compound, symmetry, system, theory, result
Rh-Pt-Ag-Al compound RhPtAgAl, F-43m, under 10 GPa pressure, PBEsol+DMFT, electronic specific-heat coefficient γ 5.060 mJ/(mol K²)
barium iridium silicide (BaIr2Si2), P21/c, -, r2SCAN meta-GGA, distance to the convex hull 0.0 meV atom⁻¹; cohesive energy Ec 6.08 eV per atom; density of states at the Fermi energy 0.31 per eV per atom; bare linear specific-heat coefficient γb 3.65 mJ/(mol K²); density 9.33 g cm⁻³; SOC-corrected formation energy -0.939 eV per atom